When HfTa2Pt2S10 in C2/m is calculated with rev-vdW-DF2, the unit cell volume (Z = 2) is 597.8 Å³. When Tl2O2ClI in Pmm2 is calculated with vdW-DF2, the cell volume (6 atoms) is 157.9 Å³. When B4Hf3 in Immm, #71 is calculated with r²SCAN+rVV10, the unit cell volume (14 atoms) is 161.4 Å³. When Mg3SnSe4 in I-42m is calculated with PBEsol, the unit cell volume is 458.7 Å³ and the number of formula units Z is 2.